First-principles data

At the r2SCAN+rVV10 level, a-SiCN:H (45 at.% Si, 18 at.% C, 21 at.% N and 16 at.% H, density 2.093 g/cm³) (remark: a learned potential made the glass) shows a vibrational entropy at 300 K of 1.30 k_B per atom and a zero-point energy of 119 meV atom⁻¹.

At the r2SCAN+rVV10 level, a-SbSe (atomic ratio Sb:Se = 56:44) (remark: a learned potential made the glass) shows a vibrational entropy at 300 K of 5.54 k_B per atom and a zero-point energy of 20.5 meV atom⁻¹.

According to r2SCAN+rVV10, amorphous Sn42Zn27Al25Ga6 oxide (remark: a learned potential made the glass) has a vibrational entropy at 300 K of 2.26 k_B per atom and a zero-point energy of 72.0 meV atom⁻¹.

According to r²SCAN, a-ZrTaBN (atomic ratio Zr:Ta:B:N = 50:10:5:35) (remark: a learned potential made the glass; some cells are partly ordered) has a vibrational entropy at 300 K of 2.93 k_B per atom and a zero-point energy of 53.5 meV atom⁻¹.

At the r2SCAN+rVV10 level, amorphous Zr83W17 oxide (remark: a learned potential made the glass) shows a vibrational entropy at 300 K of 2.31 k_B per atom and a zero-point energy of 69.7 meV atom⁻¹.

At the r2SCAN+rVV10 level, amorphous Al65Pb25Si10 oxide (remark: a learned potential made the glass) shows a vibrational entropy at 300 K of 2.20 k_B per atom and a zero-point energy of 81.7 meV atom⁻¹.

According to r2SCAN+rVV10, a-SiAsTe (atomic ratio Si:As:Te = 33:9:58) (remark: a learned potential made the glass) has a vibrational entropy at 300 K of 4.79 k_B per atom and a zero-point energy of 32.0 meV atom⁻¹.

According to r2SCAN+rVV10, a-Si37Sb20Te43 (remark: a learned potential made the glass) has a vibrational entropy at 300 K of 4.70 k_B per atom and a zero-point energy of 32.7 meV atom⁻¹.

At the r2SCAN+rVV10 level, a-Si–B–O–N (39.3 at.% Si, 3.4 at.% B, 4.6 at.% O and 52.7 at.% N) (remark: a learned potential made the glass) shows a vibrational entropy at 300 K of 1.173 k_B per atom and a zero-point energy of 114 meV atom⁻¹.

According to r2SCAN+rVV10, a-Hf–Al–Zr–O–N (28.2 at.% Hf, 5.5 at.% Al, 2.9 at.% Zr, 49.5 at.% O and 14 at.% N) (remark: a learned potential made the glass) has a vibrational entropy at 300 K of 2.33 k_B per atom and a zero-point energy of 70.7 meV atom⁻¹.

According to r2SCAN+rVV10, amorphous La88Si12 oxide (remark: a learned potential made the glass) has a vibrational entropy at 300 K of 3.04 k_B per atom and a zero-point energy of 54.9 meV atom⁻¹.

At the r2SCAN+rVV10 level, a-Hf–Al–O–N (28.5 at.% Hf, 11.6 at.% Al, 30.5 at.% O and 29.3 at.% N) (remark: a learned potential made the glass) shows a vibrational entropy at 300 K of 2.25 k_B per atom and a zero-point energy of 74.0 meV atom⁻¹.

At the r2SCAN+rVV10 level, a-AsTeSe (atomic ratio As:Te:Se = 5:32:63) (remark: a learned potential made the glass) shows a vibrational entropy at 300 K of 5.65 k_B per atom and a zero-point energy of 21.2 meV atom⁻¹.

According to r2SCAN+rVV10, a-Nb6.1Ti3.8Ta1.9Te20.2O68 (remark: a learned potential made the glass) has a vibrational entropy at 300 K of 2.66 k_B per atom and a zero-point energy of 65.8 meV atom⁻¹.

According to r2SCAN+rVV10, a-Zn35.7Sn9.5O54.8 (remark: a learned potential made the glass) has a vibrational entropy at 300 K of 2.73 k_B per atom and a zero-point energy of 60.2 meV atom⁻¹.

At the r2SCAN+rVV10 level, a-Al13.4B9.3Si8.2Ge6.3O62.9 (remark: a learned potential made the glass) shows a vibrational entropy at 300 K of 1.79 k_B per atom and a zero-point energy of 101 meV atom⁻¹.